Pd$_2$In$_2$O$_7$ pyrochlore by DFT-r2SCAN → elastic constant C$_{11}$ 365 GPa, elastic constant C$_{12}$ 137 GPa, elastic constant C$_{44}$ 99.5 GPa
V3W3Mo (P-1), (010) surface, 12.6 Å film by r2SCAN+SOC → density of states N(E) averaged over approximately E$_F$ ± 0.2 eV 0.806 states/eV per atom
BiCrF$_6$ (R$\bar{3}$) by DFT-PBEsol → formation energy per atom -2.56 eV per atom
Au$_{12}$Zn$_3$Cu (Im$\bar{3}$m), -2.4% equibiaxial strain in (001) by PET-OMAD-S (machine-learned potential) → mean atomic volume 15.8 Å^3/atom
CsRbTeF$_6$ (P3), -1% equibiaxial strain in (0001) by DFT-r2SCAN → lowest zone-center optical phonon frequency (negative if imaginary) 45.50 1/cm, mean high-frequency relative permittivity 2.374, long-wavelength index of refraction (isotropic average) 1.541, birefringence Δn (n$_e$ − n$_o$) -0.053
Li3Cd2RuO6 (C2/m) by DFT-r2SCAN → mean atomic volume 10.9 Å^3/atom
TiRh4Zn2Ge (P4/mmm) by DFT-r2SCAN → nearest-neighbour Rh–Ge distance 2.58 angstrom, nearest-neighbour Rh–Zn distance 2.58 angstrom, nearest-neighbour Ti–Rh distance 2.63 angstrom
MoSeS (P-6m2), at 300 K by r2SCAN+rVV10 → size of cubic forces relative to harmonic forces in per cent for classical thermal motion 12, 100 × τ$_{4ph}$⁻¹/τ$_{total}$⁻¹ for heat-carrying modes 2, percentage contribution of tunneling to thermal conductivity 0.00
CuV$_3$(PO$_4$)$_6$ (R3) by DFT-r2SCAN → bulk elastic modulus 65 GPa
C14H12O2S2 (P-1) by r2SCAN+rVV10 → number of electrons in occupied 3p states per S atom 2.7, VBM-referenced center of mass of the occupied S 3p partial DOS -4.67 eV
ordered Sc$_{3.5}$In$_{1.5}$N (Cmmm) by DFT-HSE06 (remark: without scattering by electrons; metallic, and in good metals electrons carry most of the heat; the lattice part leaves out scattering by electrons, so may be too high) → aa component of the lattice thermal conductivity tensor at 300 K (phonon Boltzmann equation, DFT-HSE06) 8.96 W/(m·K), κ$_{lat}$ along the b axis at 300 K from the phonon Boltzmann equation in HSE06 4.46 W/(m·K), HSE06 κ$_{ph}$(300 K) along the crystallographic c axis from the Peierls–Boltzmann equation 9.38 W/(m·K), isotropic average of κ$_l$ at 300 K in the absence of isotopic disorder (HSE06 Boltzmann transport calculation) 7.62 W/(m·K), largest principal value of the lattice thermal conductivity tensor at 300 K (HSE06, phonon BTE) 9.38 W/(m·K)
La$_2$(CN$_2$)NBr (Cmmm) by DFT-r2SCAN → conduction-band density-of-states effective mass 0.92 m_e, effective density of states in the conduction band at 300 K 2.2e+19 per cm³, energy separation between the two lowest conduction bands 0.72 eV, hole effective mass m$_h$* 1.5 m_e, effective hole mass for density of states calculations 1.8 m_e, N$_V$ (300 K) 5.9e+19 per cm³
Tl$_3$BSe$_3$ (P2$_1$/m), CB electrons by r2SCAN + SOC (remark: The undoped crystal's own electrons and holes change the coefficient by 10 μV/K or more up to 10¹⁸ per cm³ at 900 K, and the second set's often at heavier doping and lower temperature too. Those values hang on the gap, and on giving electrons and holes the same relaxation time. r2SCAN usually makes a gap too narrow. HSE06 gives these bands a gap of 1.10 eV) → thermoelectric power at 900 K and a carrier density of 1e+18 cm⁻³ -527 μV K⁻¹, thermoelectric power at 900 K and a carrier density of 1e+19 cm⁻³ -448 μV K⁻¹, thermoelectric power at 900 K and a carrier density of 1e+20 cm⁻³ -254 μV K⁻¹, thermoelectric power at 900 K and a carrier density of 1e+21 cm⁻³ -88 μV K⁻¹
YCu$_2$Al$_9$ (I4$_1$/amd) by DFT-r2SCAN → interband contribution to ε$_2$ at 3 eV 15, interband contribution to ε$_2$ at 5 eV 4.9
K2Te (Fm-3m), on the r2SCAN+rVV10 structure by evGW0 → computed band-gap energy 4.27 eV
Mg$_2$ZnSeS$_2$ (Cmc2$_1$), H at an interstitial site by r2SCAN with HSE06 band edges → trap level E$_t$ − E$_v$ (+/-) 2.19 eV, trap depth E$_c$ − E$_t$ (+/-) 1.62 eV
Ag$_2$ZrAl (P4mm) by DFT-r2SCAN → elastic constant C$_{11}$ 133 GPa, elastic constant C$_{12}$ 94.7 GPa, elastic constant C$_{13}$ 101 GPa, elastic constant C$_{33}$ 115 GPa, elastic constant C$_{44}$ 69.1 GPa, elastic constant C$_{66}$ 49.7 GPa
MnTi$_2$O$_5$ (Cmcm), at 300 kelvin by r2SCAN+U → phonon frequency below which 50% of the heat is carried 78 1/cm, phonon frequency below which 90% of the heat is carried 285 1/cm
SiSeS (Ima2) by r2SCAN+rVV10 → D$_{calc}$ 2.91 g/cm3, decomposition energy ΔE$_d$ (compound minus competing phases) 18 meV per atom, cohesive energy (E$_{coh}$) 4.14 eV per atom; vs observed: SiSeS (phase not stated): density 2.67 g/cm³ (orthorhombic, shock-synthesised, X-ray density)
RbKS (Pnma), Cl on S's site, in the growth that favours it most by r2SCAN+rVV10 with HSE06 band edges → E$_{form}$ (E$_F$ at midgap) -0.33 eV
Fe0.25Al0.75Pt3 (Pm-3m), random alloy by DFT-r2SCAN → average magnitude of the local Fe spin moment (atomic spheres) 3.62 Bohr magnetons, average magnitude of the local Pt spin moment (atomic spheres) 0.07 Bohr magnetons
V2TiWS8 (Pmm2) by HSE06+D3(BJ) → formation energy per atom -1.14 eV per atom
MgAg8In2 (C2/m), (110) surface, 8.1 Å film by DFT (LDA) (remark: doubtful: it includes the strain energy of another functional's geometry) → specific surface energy 1.40 J m⁻²
FeCo$_2$ (Cmmm) by DFT-r2SCAN → color coordinate L* 78, CIELAB a* (+ red, − green) -1, CIE 1976 b* coordinate 0.00, CIELAB chroma C* 1
Fm$\bar{3}$m NaH(100) on top of F$\bar{4}$3m InAs(110) by r2SCAN+rVV10 with HSE06 band edges → VBO (film − the substrate) -1.85 eV, CBO (film − the substrate) 2.75 eV
NbS$_3$-I (P$\bar{1}$), missing S atom, Wyckoff 2i, x = 0.38, y = 0.38, z = 0.19, growth conditions giving the defect its lowest formation energy by r2SCAN+rVV10 with HSE06 band edges → charge-state +1 formation energy (E$_F$ at the VB maximum) 0.33 eV, charge-state 0 formation energy (E$_F$ at the VB maximum) 0.70 eV
HfS$_2$ (P2$_1$/m) by DFT-r2SCAN → heat capacity per unit mass at constant volume and 298 K 0.278 J/(g K)
SrAgO$_2$ (P4/mmm), N dopant on an O site, 1 out of 16 by MACE-MPA-0 (machine-learned potential) → substitution energy 4.08 eV
PbYBiZrO$_6$(02$\bar{2}$1) surface (R3) by r2SCAN+rVV10 → specific surface energy 1.11 J m⁻²
Rb$_3$ClF$_2$ (Immm) by r2SCAN+rVV10 shifted to the HSE06 gap → E$_{onset}$ (direct absorption, α = 1/μm) 6.64 eV, computed absorption onset energy minus bandgap 0.24 eV, E$_{onset}$ (direct absorption, α = 10/μm) 7.39 eV, α at 589 nm (direct transitions only) 0.00 per μm, ideal solar conversion efficiency of a 0.5 micron thick PV cell without phonon-assisted absorption 0.0 %
Nb$_3$Mn$_8$Ga (R3m) by DFT-r2SCAN → number of electrons in occupied 4d states per Nb atom 4.4, normalized first moment of the occupied Nb 4d projected density of states about E$_F$ -2.13 eV, number of electrons in occupied 3d states per Mn atom 5.7, normalized first moment of the occupied Mn 3d projected density of states about E$_F$ -2.73 eV, number of electrons in occupied 4s states per Ga atom 1.2, normalized first moment of the occupied Ga 4s projected density of states about E$_F$ -7.15 eV
Y$_4$CS$_3$ (I4/mmm) by r2SCAN+SOC → mean atomic volume 20.2 Å^3/atom